Computed values

Gd<sub>4</sub>GeO<sub>8</sub> [Pnma] by r2SCAN → maximum spin moment within an atomic sphere 6.86 μ_B, energy change from the most favourable altermagnetic order to the most favourable competing order -0.6 meV per magnetic atom
Fe<sub>2</sub>MnSe<sub>4</sub> [C2/m] by r2SCAN → maximum spin moment within an atomic sphere 4.07 μ_B
FeAsO [P2<sub>1</sub>/c] by r2SCAN → maximum spin moment within an atomic sphere 2.75 μ_B, energy change from the most favourable altermagnetic order to the most favourable competing order -44 meV per magnetic atom
MnScC [C2/m] by r2SCAN → maximum spin moment within an atomic sphere 2.17 μ_B
Cr<sub>2</sub>MoGe [P4<sub>2</sub>/mmc] by r2SCAN → maximum spin moment within an atomic sphere 2.35 μ_B, energy change from the most favourable altermagnetic order to the most favourable competing order -255 meV per magnetic atom
Cu5AsBr12 [C2/m] by r2SCAN+U+rVV10 → maximum spin moment within an atomic sphere 0.47 μ_B
NiTlCs<sub>2</sub>OF<sub>5</sub> [I4mm] by r2SCAN+U → maximum spin moment within an atomic sphere 1.71 μ_B
Ag2NbV2S6 [P-1] by r2SCAN → maximum spin moment within an atomic sphere 1.71 μ_B
CuCeSrSe<sub>4</sub> [P2<sub>1</sub>/m] by r2SCAN+rVV10 → maximum spin moment within an atomic sphere 0.63 μ_B
MnAg<sub>2</sub>F<sub>8</sub> [P-3m1] by r2SCAN+U → maximum spin moment within an atomic sphere 2.49 μ_B
ZnCoMg<sub>2</sub> [Imm2] by r2SCAN → maximum spin moment within an atomic sphere 1.65 μ_B
CoLaF<sub>5</sub> [C2/c] by r2SCAN+U → maximum spin moment within an atomic sphere 2.62 μ_B, mean spin-splitting energy over the uppermost 1 eV of the occupied bands 0.011 eV, splitting between spin-up and spin-down bands averaged over the bottom 1 eV of empty states 0.007 eV, energy change from the most favourable altermagnetic order to the most favourable competing order 0.0 meV per magnetic atom
Rh<sub>2</sub>AlNa<sub>2</sub>O<sub>6</sub> [C2/m] by r2SCAN → maximum spin moment within an atomic sphere 0.32 μ_B
Nb<sub>3</sub>Gd<sub>2</sub>Ge<sub>4</sub> [Pnma] by r2SCAN → maximum spin moment within an atomic sphere 7.07 μ_B, mean spin-splitting energy over the uppermost 1 eV of the occupied bands 0.019 eV, splitting between spin-up and spin-down bands averaged over the bottom 1 eV of empty states 0.031 eV, energy change from the most favourable altermagnetic order to the most favourable competing order -0.1 meV per magnetic atom
CrN (chromium mononitride) [P-6m2] by r2SCAN → maximum spin moment within an atomic sphere 1.79 μ_B; vs lab value: CrN (phase not stated): ordered moment 2.4 μB (for Cr, 77 K)
BaRuOF4 [Pbcm] by r2SCAN → maximum spin moment within an atomic sphere 0.93 μ_B, energy change from the most favourable altermagnetic order to the most favourable competing order -50 meV per magnetic atom
CsRb2AgF6 [P21/c] by r2SCAN → maximum spin moment within an atomic sphere 0.96 μ_B, energy change from the most favourable altermagnetic order to the most favourable competing order -1.8 meV per magnetic atom
AuFeSr<sub>2</sub>O<sub>6</sub> [C2/m] by r2SCAN+U → maximum spin moment within an atomic sphere 3.82 μ_B
Tc<sub>2</sub>La<sub>3</sub>O<sub>10</sub> [C2/m] by r2SCAN → maximum spin moment within an atomic sphere 0.21 μ_B
V<sub>5</sub>Mg<sub>8</sub>O<sub>16</sub> [P1] by r2SCAN+U → maximum spin moment within an atomic sphere 1.50 μ_B
fingerite (V<sub>6</sub>Cu<sub>11</sub>O<sub>26</sub>) by r2SCAN → maximum spin moment within an atomic sphere 0.66 μ_B
NiMgO<sub>2</sub> [R-3m] by r2SCAN+U → maximum spin moment within an atomic sphere 1.69 μ_B
Co<sub>3</sub>BaO<sub>6</sub> [C2/m] by r2SCAN+U → maximum spin moment within an atomic sphere 1.04 μ_B
Pd<sub>9</sub>FeNb<sub>2</sub> [P4/mmm] by r2SCAN → maximum spin moment within an atomic sphere 3.47 μ_B
ordered ZrFeIrGa<sub>0.5</sub>Al<sub>0.5</sub> [P-4m2] by r2SCAN → maximum spin moment within an atomic sphere 2.56 μ_B, mean spin-splitting energy over the uppermost 1 eV of the occupied bands 0.107 eV, splitting between spin-up and spin-down bands averaged over the bottom 1 eV of empty states 0.14 eV, largest transport spin polarization 15 %, energy change from the most favourable altermagnetic order to the most favourable competing order 51 meV per magnetic atom
Na2CrZr2Se6 [C2/m] by r2SCAN → maximum spin moment within an atomic sphere 3.41 μ_B
FeYSi<sub>2</sub> [P2<sub>1</sub>/m] by r2SCAN → maximum spin moment within an atomic sphere 0.53 μ_B
Co<sub>2</sub>AgCsCl<sub>6</sub> [C2/c] by r2SCAN+U+rVV10 → maximum spin moment within an atomic sphere 2.57 μ_B, energy change from the most favourable altermagnetic order to the most favourable competing order -0.3 meV per magnetic atom
Y3FeSi3 [C2/m] by r2SCAN → maximum spin moment within an atomic sphere 2.39 μ_B
CoZnBa<sub>2</sub>O<sub>2</sub>Te<sub>2</sub> [P3m1] by r2SCAN+rVV10 → maximum spin moment within an atomic sphere 2.13 μ_B
C<sub>10</sub>H<sub>10</sub>Cl<sub>4</sub>MnN<sub>2</sub> [C2/c] by r2SCAN+rVV10 → maximum spin moment within an atomic sphere 4.42 μ_B
Ir<sub>5</sub>NiFe<sub>2</sub> [I4/mmm] by r2SCAN → maximum spin moment within an atomic sphere 3.22 μ_B, energy change from the most favourable altermagnetic order to the most favourable competing order -284 meV per magnetic atom